Compound, Symmetry, Method, Remark, Result, lab value
ScBaS2F, "P4/mmm, #123", r2SCAN, -, electronic dielectric constant 5.36; ionic dielectric constant ε_ion 17.6; refractive index (RI) 2.31; birefringence Δn 0.413; reflectivity below the band gap 0.157; electronic contribution to the polarizability 15.3 Å³ per formula unit, -
Bi2Sr5Te2S6, "P-3m1, #164", HSE06, -, electronic dielectric constant 7.13; refractive index (RI) 2.67; birefringence Δn 0.494; reflectivity below the band gap 0.207; electronic contribution to the polarizability 69.4 Å³ per formula unit, -
Al2CaBa2As4, "C2/m, #12", r2SCAN and r2SCAN+rVV10, -, electronic dielectric constant 8.96; ionic dielectric constant ε_ion 7.77; refractive index (RI) 2.99; birefringence Δn 0.142; reflectivity below the band gap 0.249; electronic contribution to the polarizability 41.7 Å³ per formula unit, -
delafossite CuScO2, R-3m, r2SCAN, -, electronic dielectric constant 5.51; ionic dielectric constant ε_ion 7.01; refractive index (RI) 2.35; birefringence Δn 0.190; reflectivity below the band gap 0.162; electronic contribution to the polarizability 7.29 Å³ per formula unit, -
Ga2Mg2SrN4, "Cm, #8", HSE06, -, electronic dielectric constant 5.19; refractive index (RI) 2.28; birefringence Δn 0.037; reflectivity below the band gap 0.152; electronic contribution to the polarizability 16.1 Å³ per formula unit, -
RuFeHfSi, "F-43m, #216", r2SCAN, -, electronic dielectric constant 25.3; ionic dielectric constant ε_ion 23.7; refractive index (RI) 5.03; birefringence Δn 0.000; reflectivity below the band gap 0.446; electronic contribution to the polarizability 11.6 Å³ per formula unit, -
InLuBa2Se5, "Cmc21, #36", HSE06, -, electronic dielectric constant 5.90; refractive index (RI) 2.43; birefringence Δn 0.083; reflectivity below the band gap 0.174; electronic contribution to the polarizability 39.0 Å³ per formula unit, -
beryllonite (NaBePO4), P21/c, RPBE, -, electronic dielectric constant 2.47, -
Ta2BaO6, "Pmma, #51", HSE06, -, electronic dielectric constant 4.32; refractive index (RI) 2.08; birefringence Δn 0.189; reflectivity below the band gap 0.123; electronic contribution to the polarizability 15.9 Å³ per formula unit, -
Ga2Te5, Cc, r2SCAN and r2SCAN+rVV10, -, electronic dielectric constant 13.0; ionic dielectric constant ε_ion 24.8; refractive index (RI) 3.61; birefringence Δn 1.054; reflectivity below the band gap 0.321; electronic contribution to the polarizability 43.3 Å³ per formula unit, -
VNbBa2O6, "I4/mmm, #139", HSE06, -, electronic dielectric constant 5.08; refractive index (RI) 2.25; birefringence Δn 0.039; reflectivity below the band gap 0.148; electronic contribution to the polarizability 18.3 Å³ per formula unit, -
SnHfCa2N4, "P2/m, #10", HSE06, -, electronic dielectric constant 6.72; refractive index (RI) 2.59; birefringence Δn 0.275; reflectivity below the band gap 0.196; electronic contribution to the polarizability 16.4 Å³ per formula unit, -
RuSr3NaO6, "R-3c, #167", r2SCAN and HSE06, -, electronic dielectric constant 4.16; ionic dielectric constant ε_ion 9.90; refractive index (RI) 2.04; birefringence Δn 0.056; reflectivity below the band gap 0.117; electronic contribution to the polarizability 18.9 Å³ per formula unit, -
Hf3SiO8, "P-43m, #215", HSE06, -, electronic dielectric constant 4.17; refractive index (RI) 2.04; birefringence Δn 0.000; reflectivity below the band gap 0.117; electronic contribution to the polarizability 15.3 Å³ per formula unit, -
BiSnSr2P, "P21/m, #11", r2SCAN and r2SCAN+rVV10, -, electronic dielectric constant 11.0; ionic dielectric constant ε_ion 4.93; refractive index (RI) 3.31; birefringence Δn 0.882; reflectivity below the band gap 0.288; electronic contribution to the polarizability 31.1 Å³ per formula unit, -
Sr2AlSbS5, Cmc21, HSE06, -, electronic dielectric constant 5.90; refractive index (RI) 2.43; birefringence Δn 0.263; reflectivity below the band gap 0.174; electronic contribution to the polarizability 32.3 Å³ per formula unit, -
Ca2Ba2Sb2O, "I4/mmm, #139", r2SCAN and r2SCAN+rVV10, -, electronic dielectric constant 8.01; ionic dielectric constant ε_ion 11.6; refractive index (RI) 2.83; birefringence Δn 0.296; reflectivity below the band gap 0.228; electronic contribution to the polarizability 35.1 Å³ per formula unit, -
BeCaB2O5, "P21/c, #14", HSE06, -, electronic dielectric constant 2.84; refractive index (RI) 1.69; birefringence Δn 0.029; reflectivity below the band gap 0.065; electronic contribution to the polarizability 7.44 Å³ per formula unit, -
VSnZnF6, "P-31c, #163", r2SCAN+U and HSE06, -, electronic dielectric constant 2.70; ionic dielectric constant ε_ion 15.3; refractive index (RI) 1.64; birefringence Δn 0.008; reflectivity below the band gap 0.059; electronic contribution to the polarizability 11.2 Å³ per formula unit, -
NH4VO3, "Pbcm, #57", r2SCAN and r2SCAN+rVV10, has imaginary modes, electronic dielectric constant 3.31; refractive index (RI) 1.82; birefringence Δn 0.091; reflectivity below the band gap 0.085; electronic contribution to the polarizability 8.38 Å³ per formula unit; highest longitudinal-optic (LO) polar mode frequency 3428 cm-1, "refractive index = 1.768 (at 589 nm, least principal value)"
WMn2O5, "C2/c, #15", r2SCAN+U and HSE06, has imaginary modes, electronic dielectric constant 4.99; refractive index (RI) 2.23; birefringence Δn 0.103; reflectivity below the band gap 0.146; electronic contribution to the polarizability 12.9 Å³ per formula unit; highest longitudinal-optic (LO) polar mode frequency 775 cm-1, -
CaV4O10, Pmm2, HSE06, -, electronic dielectric constant 4.02; refractive index (RI) 2.01; birefringence Δn 0.268; reflectivity below the band gap 0.112; electronic contribution to the polarizability 23.3 Å³ per formula unit, -
Ga2GeTe4, "I-4, #82", HSE06, -, electronic dielectric constant 10.5; refractive index (RI) 3.24; birefringence Δn 0.295; reflectivity below the band gap 0.279; electronic contribution to the polarizability 41.9 Å³ per formula unit, -
GaAgCa2F8, "Cmmm, #65", HSE06, -, electronic dielectric constant 2.13; refractive index (RI) 1.46; birefringence Δn 0.031; reflectivity below the band gap 0.035; electronic contribution to the polarizability 11.5 Å³ per formula unit, -